r²SCAN gives Ag2Na4AsP (Amm2) a ΔHf of -0.45 eV atom⁻¹.